First-principles data

Task: estimate the r2SCAN meta-GGA result for WPd4 (I4/m).
Answer: ρ_calc 13.68 g/cm3, mean nearest-neighbour distance 2.714 Å, a 6.216 Å, cell parameter along the c axis 3.831 Å and mean W-site bond distance (CN = 12) 2.743 Å

Task: estimate the PBEsol+DMFT result for CrIr3 (P2/m) (remark: not the ground state).
Answer: long-time d-shell moment in the paramagnet (maximum over sites) 1.335 μB, highest instantaneous on-site magnetic moment of the d electrons 2.446 μB and mass enhancement factor 1.885

Q: What does r2SCAN meta-GGA give for Cs2TaOCl5 (I4mm)?
A: The heat of formation is -2.17 eV atom⁻¹.

Task: estimate the r2SCAN meta-GGA result for Mn4InGeC2 (P-6m2) (remark: metallic, and in good metals electrons carry most of the heat).
Answer: ratio of bulk to shear moduli (K/G) 1.52, longitudinal sound velocity 5.93 km s⁻¹, S-wave velocity VS 3.51 km s⁻¹, average sound velocity 3.89 km s⁻¹, Debye characteristic temperature 504 K and amorphous limit of the lattice thermal conductivity 1.4 W/mK